First-principles data

Zn6PtRh [Pmm2, no. 25] by DFT (r2SCAN) → volume-normalised absorption cross-section of a small spherical particle in water over 400–700 nm 20 μm²/μm³, volume-normalised absorption cross-section of a small spherical particle in water over 700–1350 nm 4.3 μm²/μm³
AuPtY2 [Pmc21, no. 26] by DFT (r2SCAN) → occupation n_4d per Y atom 2.0, mean energy of the filled yttrium 4d states measured from the Fermi level -2.57 eV, occupation n_5d per Pt atom 9.0, mean energy of the filled platinum 5d states measured from the Fermi level -3.34 eV, occupation n_5d per Au atom 9.5, mean energy of the filled gold 5d states measured from the Fermi level -5.40 eV
hexagonal GaN(10-10)/tetragonal CaMoO4(101) by r2SCAN+rVV10 → ideal work of separation 1.00 J/m2, minimum interfacial distance 1.94 angstrom, interface dipole Δ 1.62 eV
Pt4Mg3Si2 [C2/m, no. 12] by DFT (r2SCAN) → Bader partial charge averaged over Mg sites 1.64 e, Bader partial charge averaged over Pt sites -1.82 e, Bader partial charge averaged over Si sites 1.18 e
Pb4CdTe5 [I4/mmm, no. 139] by DFT-PBEsol → polycrystalline shear modulus in the Voigt-Reuss-Hill approximation 25.17 GPa, Young's modulus E in the Hill approximation 63.70 GPa, elastic stiffness coefficient c11 76.87 GPa, elastic stiffness coefficient c12 47.04 GPa, elastic stiffness coefficient c13 9.52 GPa
Ba2(C3O3N3)(OCN) [P-1], electrons by HSE06 + spin-orbit coupling → S (900 K, doping 1e+18 cm⁻³) -712 uV/K, S (900 K, doping 1e+19 cm⁻³) -514 uV/K, S (900 K, doping 1e+20 cm⁻³) -315 uV/K, S (900 K, doping 1e+21 cm⁻³) -117 uV/K
La5Ir2O12 [C2/m] by DFT (r2SCAN) → site-averaged Ir spin moment (incl. induced contributions) 1.3 Bohr magnetons
CoThSb [F-43m, no. 216], temperature: 900, bands: hse06, carriers: holes, doping: 19 by perturbation theory (r2SCAN) → AMSET input high-frequency relative permittivity 21.3
Ga4IrRh [I41/amd, no. 141] by DFT (r2SCAN) → orbital-resolved DOS at EF for Rh 4d (eV⁻¹ per Rh atom) 0.55, orbital-resolved DOS at EF for Ir 5d (eV⁻¹ per Ir atom) 0.54, orbital-resolved DOS at EF for Ga 4s (eV⁻¹ per Ga atom) 0.053, orbital-resolved DOS at EF for Ga 4p (eV⁻¹ per Ga atom) 0.33
Na2TlOsBr8 [P2/m] by r2SCAN+rVV10 → site-averaged Os spin moment (incl. induced contributions) 1 Bohr magnetons
Cr3Si-type PtNb3, (110) plane strained biaxially by -3% by hybrid DFT (HSE06) → near-Fermi-level density of states (DOS, window half-width ≈ 0.2 eV) 0.896 states/eV per atom, elastic strain energy 35.88 meV/atom, mean in-plane stress σ∥ (positive = tensile) -11.63 GPa
NiRh3 [Pm-3m, no. 221] by DFT (r2SCAN) → near-Fermi-level density of states (DOS, window half-width ≈ 0.4 eV) 0.995 states/eV per atom, spin polarization near the Fermi level -25.02 %, largest local spin magnetic moment μ_spin 0.978 Bohr magnetons
Co4FeZr [F-43m, no. 216] by SevenNet-0 (machine-learned potential) → mean atomic volume 12.8 Å³/atom
Zn4Pt4La3 [Immm, no. 71] by DFT (r2SCAN) → root mean square displacement (RMSD) of Zn along the crystallographic a axis at 298 K 0.112 angstrom, rms displacement of Zn along the b axis at 298 K 0.110 angstrom, root-mean-square displacement of zinc along the c axis at 298 K 0.111 angstrom
PrIr3B2 [P6/mmm] by anisotropic Eliashberg theory in r2SCAN → superconducting transition temperature from anisotropic Eliashberg theory with the r2SCAN functional 6.3 K
Mn3LaBa4O12 [R-3m, no. 166] by r2SCAN+U → occupation n_3d per Mn atom 4.8, mean energy of the filled manganese 3d states measured from the Fermi level -3.46 eV, occupation n_2p per O atom 5.0, mean energy of the filled oxygen 2p states measured from the Fermi level -1.95 eV
AlNiCrTi [F-43m, no. 216], uniaxially strained by +1.2% along [001] by hybrid DFT (HSE06) (remark: without LO-TO splitting) → highest phonon wavenumber at q = 0 (without LO–TO splitting) 318 cm⁻¹
HfFeRh4Zn2 [P4/mmm] by DFT (r2SCAN) → orbital-resolved DOS at EF for Hf 5d (eV⁻¹ per Hf atom) 0.20, orbital-resolved DOS at EF for Fe 3d (eV⁻¹ per Fe atom) 0.15, orbital-resolved DOS at EF for Rh 4d (eV⁻¹ per Rh atom) 0.13, orbital-resolved DOS at EF for Zn 3d (eV⁻¹ per Zn atom) 0.006
Y8HfTi3Sn4O28 [P2/m] by r2SCANh → computed band gap 4.34 eV
AuHgAg2Cl6 [P1, no. 1] by r2SCAN+rVV10 → hole effective mass at 2° from [011] 4.5 m0, hole effective mass at 22° from [1−10] 17 m0
InScO [R-3m, no. 166] by DFT (r2SCAN) → real part of the dielectric constant at a wavelength of 633 nm -2.1, optical dielectric constant (imaginary part, 633 nm) 15
MgBi2 [Cmcm] by r2SCAN+rVV10 → real part of the dielectric constant at a wavelength of 633 nm -6.8, optical dielectric constant (imaginary part, 633 nm) 17
VTiCl6 [P-31m, no. 162] by r2SCAN+U+rVV10 → computed band gap 0.96 eV
TiSe [Pnma, no. 62] by DFT (r2SCAN) → total magnetic moment per atom 0.00 μB per atom